First-principles data

Within r²SCAN+rVV10, PNH3Cl3 (No. 11) is found to have a unit-cell volume (16 atoms) of 255.5 Å³.
Within GGA-PBEsol, TaWTi2 (No. 216) is found to have a unit-cell volume (Z = 4) of 261.6 Å³.
NiSbAs (No. 31) was studied in DFT-LDA, where its cell volume V equals 107.0 Å³ and its number of atoms in the cell equals 6.
PbLuAuS3 (Cmcm) was studied in r²SCAN, where its unit cell volume (24 atoms) equals 587.3 Å³.
LaPd2Si (R-3m) was studied in GGA-PBEsol, where its volume of the unit cell (hexagonal axes, Z = 3) equals 235.9 Å³.
Within r²SCAN+rVV10, Cs2HgF (C2/m) is found to have a unit cell volume (16 atoms) of 612.2 Å³.
Gd2SnO5 (No. 14) was studied in r²SCAN+rVV10, where its conventional cell volume equals 432.0 Å³ and its number of formula units Z equals 4.
Within r²SCAN+D3(BJ), Al2SeS (No. 11) is found to have a unit cell volume of 186.8 Å³, a number of formula units Z of 2 and a volume per atom of 23.36 Å³.
Within r²SCAN+rVV10, Sn2Pb2S2TeSe (No. 6) is found to have a cell volume of 228.3 Å³ and a number of formula units Z of 1.
Rb2ScInIBr5 (P1) was studied in r²SCAN, where its cell volume V equals 379.9 Å³, its number of atoms in the cell equals 10 and its volume per atom equals 37.99 Å³.
Within r²SCAN+U, BaMnO2 (No. 122) is found to have a volume of the unit cell of 268.6 Å³ and a number of formula units Z of 4.
Within GGA-PBEsol, K2ZnSnSe4 (No. 121) is found to have a unit cell volume of 424.7 Å³, a number of atoms in the cell of 16 and a volume per atom of 26.55 Å³.
gamma-VH2 (No. 225) was studied in MACE-MPA-0 (machine-learned potential), where its conventional cell volume (12 atoms) equals 74.73 Å³.
Within DFT-LDA, CuAg (No. 227) is found to have a cell volume V of 439.4 Å³ and a number of formula units Z of 16.
Within rMS-RPBEl, Sc2W (No. 139) is found to have a volume of the conventional unit cell (6 atoms) of 129.1 Å³.
CuAl2 (I4/mmm) was studied in EAM (force field), where its volume of the unit cell equals 80.59 Å³ and its number of formula units Z equals 2.
Within GGA-PBEsol, B2 RhAl (Pm-3m) is found to have a cell volume V of 26.26 Å³ and a number of atoms in the cell of 2.
Within GGA-PBE, InGaSbAs (I212121) is found to have a volume of the unit cell of 475.6 Å³ and a number of formula units Z of 4.
ordered Ga0.75Al0.25As (No. 156) was studied in DFT-LDA, where its unit cell volume (8 atoms) equals 177.6 Å³.
Within r²SCAN, SrNi2Si2N (No. 139) is found to have a unit cell volume (12 atoms) of 173.4 Å³.
Within MACE-MPA-0 (machine-learned potential), ordered Sc2Si1.5Ge0.5O7 (No. 166) is found to have a unit cell volume (hexagonal axes, 66 atoms) of 635.3 Å³.
Er2O2Te (No. 139) was studied in r²SCAN, where its unit-cell volume (Z = 2) equals 184.9 Å³.
TiPt5P (No. 123) was studied in MACE-MPA-0 (machine-learned potential), where its cell volume equals 107.9 Å³ and its number of atoms in the cell equals 7.
Within HISS, MgMn3STe3 (No. 5) (remark: doubtful) is found to have a conventional cell volume of 478.8 Å³ and a number of atoms in the cell of 16.